DFT results

formula	space group	theory	result
Gd$_{3}$NiPdAgIn$_{3}$	#174	r2SCAN	Gd-site V$_{zz}$ 2.54 ×10²¹ V/m²; η of the EFG at Gd 0.11; magnitude of C$_{Q}$(Gd) 78.1 MHz; highest NQR transition frequency for Gd 39.1 MHz; Ni-site V$_{zz}$ 2.80 ×10²¹ V/m²; η of the EFG at Ni 0.00
Cs$_{3}$Tl$_{3}$PbI$_{8}$	#166	r²SCAN+rVV10	Cs-site V$_{zz}$ -5.49 ×10²¹ V/m²; η of the EFG at Cs 0.13; magnitude of C$_{Q}$(Cs) 0.455 MHz; highest NQR transition frequency for Cs 0.097 MHz; Tl-site V$_{zz}$ 3.25 ×10²¹ V/m²; η of the EFG at Tl 0.33
Rh3SBr7	P3m1	r²SCAN+rVV10	Rh-site V$_{zz}$ -0.94 ×10²¹ V/m²; η of the EFG at Rh 0.42; S-site V$_{zz}$ -7.62 ×10²¹ V/m²; η of the EFG at S 0.00; magnitude of C$_{Q}$(S) 12.8 MHz; highest NQR transition frequency for S 6.39 MHz
Sc6SnAs3P2	C2/m	r2SCAN	Sn-site V$_{zz}$ -14.3 ×10²¹ V/m²; η of the EFG at Sn 0.91; P-site V$_{zz}$ -0.19 ×10²¹ V/m²; η of the EFG at P 0.88